First-principles data

Q: What does r2SCAN meta-GGA give for orthorhombic CaZn in Cmcm?
A: The CIELAB lightness L* is 88, the a* value is 0.00, the color parameter b* is 5 and the CIELAB chroma C* is 5.

Q: What does HSE06 hybrid DFT give for K3Na2TlF6 in C2/m?
A: The calculated energy gap is 4.91 eV.

Task: estimate the r2SCAN meta-GGA result for InB5O8(OH)2 in C2 (at 600 K).
Answer: size of cubic forces relative to harmonic forces in per cent for classical thermal motion 15, four-phonon share of heat-carrying phonon scattering in per cent 14 and Wigner coherence term as a percentage of total κL 16

Q: What does r2SCAN meta-GGA give for monoclinic Rb3K2TlCl6 in C2/m?
A: The r2SCAN band gap before spin-orbit correction is 4.63 eV.

Q: What does r2SCAN meta-GGA give for monoclinic La3Y2Ir2 in C2/m?
A: The atomic volume is 29.3 Å³/atom.

Task: estimate the r2SCAN meta-GGA result for tetragonal LaYRh2B2N2 in P4mm.
Answer: unscreened Drude plasma frequency ħω_p 3.97 eV, unscreened plasma energy (minimum over polarisation directions) 3.81 eV, lowest plasmon energy ħω_pl 12.89 eV, solar absorptance of an opaque sample 56 %, daylight transmittance of a 10 nm film 33 % and hyperbolic bandwidth 0.00 eV

Q: What does HSE06 hybrid DFT give for tetragonal YMnIr2Al in I-4m2 (remark: not the ground state)?
A: The wavenumber of the lowest-lying optical phonon at the Brillouin zone centre (negative if imaginary) is 89.80 1/cm.

Q: What does the study of doping limits (r2SCAN+rVV10, against HSE06's band edges) give for tetragonal Cu4TiSe4 in I-42m?
A: The E_CBM − E_pin for n-type doping is 0.95 eV and the lowest Fermi level attainable by p-type doping, referenced to the VBM is -0.05 eV.

Q: What does r2SCAN meta-GGA give for orthorhombic IrIn4 in Fmmm?
A: The E_f is -0.15 eV per atom.

Task: estimate the r2SCAN meta-GGA result for the (10-12) surface of RhB in P63/mmc.
Answer: surface energy γ 1.97 J m⁻²

Task: estimate the r2SCAN meta-GGA result for HfFeBC in P4/nmm.
Answer: shortest B–C distance 1.53 Å, shortest Fe–B distance 2.11 Å and shortest Hf–C distance 2.19 Å

Q: What does r2SCAN+rVV10 shifted to the HSE06 gap give for trigonal Cs3KPo2O6 in P-3m1?
A: The RI at 589 nm (polarization ⊥ c) is 1.88 and the refractive index for 589 nm light polarised parallel to the c-axis is 1.79.

Q: What does r2SCAN+rVV10 shifted to the HSE06 gap give for orthorhombic Cd3SeS2 in Fdd2?
A: The n (E ∥ a, λ = 589 nm) is 2.62, the RI at 589 nm (along b) is 2.63 and the refractive index for 589 nm light polarised parallel to the c-axis is 2.62.

Q: What does r2SCAN with HSE06 band edges give for a film of NbN on ZnSe(001) (remark: this method failed a lab check: a barrier's change between two contacts on one III–V crystal; this method failed a lab check: a barrier's change between two nitrides or other such compounds on Si or Ge)?
A: The n-type Schottky barrier is 1.20 eV and the p-type Schottky barrier is 1.09 eV.

Task: estimate the r2SCAN meta-GGA result for the (010) surface of Sc3MoN4 in P2/c (12.4 Å film).
Answer: surface electron affinity χ 1.99 eV

Q: What does DFT (PBEsol) give for LaInCuTeSe2 in Pm?
A: The density of states N(E) averaged over approximately EF ± 0.4 eV is 0.408 states/eV per atom.

Task: estimate the r2SCAN+rVV10 result for a tetragonal Mg2SnTe4(100) slab in I-4.
Answer: surface energy γ 0.43 J m⁻²

Task: estimate the r2SCAN meta-GGA result for cubic U4PdGa12 in Im-3m.
Answer: electric field gradient Vzz at Pd 0.00 ×10²¹ V/m²

Task: estimate the r2SCAN+U result for Ni7SnB16O32 in C2.
Answer: B0 186 GPa

Task: estimate the HSE06 hybrid DFT result for nickel at the silver position in chalcopyrite AgGaS2 (substituted fraction x = 1/8).
Answer: calculated largest Eg near the Fermi energy 1.822 eV, calculated energy separation between the highest filled and lowest empty states 1.822 eV, total magnetic moment per cell 1 μB and largest local spin magnetic moment μ_spin 0.948 μB
Measurements on undoped AgGaS2 (I-42d) find a band gap of 2.75 eV (298 K).

Q: What does r2SCAN with spin–orbit coupling give for electrons as charge carriers in triclinic La2SiO4(CN2) in P-1 (remark: The electrons are so heavy that they may hop rather than move in bands, which the calculation assumes)?
A: The S at carrier concentration 1e+18 cm⁻³ and T = 900 K is -854 μV K⁻¹, the S at carrier concentration 1e+19 cm⁻³ and T = 900 K is -656 μV K⁻¹, the S at carrier concentration 1e+20 cm⁻³ and T = 900 K is -457 μV K⁻¹ and the S at carrier concentration 1e+21 cm⁻³ and T = 900 K is -258 μV K⁻¹.

Q: What does r2SCAN+rVV10 give for cubic FeNi3(111) on top of cubic Au(111)?
A: The ideal work of separation is 3.13 J m⁻², the shortest interatomic distance across the interface is 2.50 Å and the work function of FeNi3 minus that of Au is -0.195 eV.

Q: What does r2SCAN meta-GGA give for tetragonal Ti2PdAl8 in P4/mmm?
A: The electric field gradient Vzz at Ti is -0.67 ×10²¹ V/m², the titanium electric field gradient (EFG) asymmetry parameter is 0.00, the unsigned quadrupole coupling constant (QCC) of Ti is 4.02 MHz, the highest-frequency Ti NQR line is 0.860 MHz, the electric field gradient Vzz at Pd is 4.46 ×10²¹ V/m² and the palladium electric field gradient (EFG) asymmetry parameter is 0.00.

Q: What does r2SCAN+rVV10 give for trigonal YbMg2Bi2 in P-3m1?
A: The net magnetization is 0.00 μB/atom.

Q: What does r2SCAN with spin–orbit coupling give for monoclinic MgCd2Te3 in Cc?
A: The Seebeck coefficient along the maximum-conductivity direction at zero doping and T = 900 K is -567 μV K⁻¹, the undoped Seebeck coefficient along the second-best conducting direction at 900 K is -558 μV K⁻¹ and the intrinsic Seebeck coefficient along the least conductive principal axis at 900 K is -570 μV K⁻¹.

Q: What does r2SCAN meta-GGA give for orthorhombic Sc2Zn2Ga in Cmmm?
A: The ε2 at 3 eV excluding the intraband (Drude) term is 11 and the ε2 at 5 eV excluding the intraband (Drude) term is 9.3.

Q: What does HSE06 with r2SCAN's spin-orbit shift give for the SnS2/GaS vdW heterojunction?
A: The calculated Eg(GaS) is 3.30 eV and the calculated Eg(SnS2) is 2.46 eV.

Task: estimate the HSE06 with spin–orbit coupling result for the In0.0625Ga0.9375As0.75P0.25–GaP0.0625As0.9375 heterointerface grown on GaAs(001).
Answer: band offset CBM(GaAs0.9375P0.0625) − CBM(In0.0625Ga0.9375As0.75P0.25) -0.017 eV, band offset VBM(In0.0625Ga0.9375As0.75P0.25) − VBM(GaAs0.9375P0.0625) -0.059 eV, calculated Eg(In0.0625Ga0.9375As0.75P0.25) 1.430 eV and calculated Eg(GaAs0.9375P0.0625) 1.354 eV

Task: estimate the PET-OMat-S (machine-learned potential) result for hexagonal Zr2Pt2GaAl in P-6m2.
Answer: wavenumber of the lowest-lying optical phonon at the Brillouin zone centre (negative if imaginary) 34.18 1/cm

Q: What does r2SCAN meta-GGA give for monoclinic Sc2V4Zn3N3 in C2/c?
A: The E_f is -1.00 eV per atom.

Q: What does r2SCAN meta-GGA give for Ag2Au3Sb in Cmmm?
A: The unscreened Drude plasma frequency ħω_p is 6.37 eV, the unscreened plasma energy (minimum over polarisation directions) is 5.91 eV, the −Re(ε)/Im(ε) at a wavelength of 633 nm is 0.81, the solar absorptance of an opaque sample is 27 %, the daylight transmittance of a 10 nm film is 25 % and the hyperbolic bandwidth is 0.00 eV.

Q: What does r2SCAN with HSE06 band edges give for zinc on the tellurium site in cubic ZnBe3Te4 in P-43m (growth conditions giving the lowest defect formation energy)?
A: The midgap formation energy is 3.49 eV.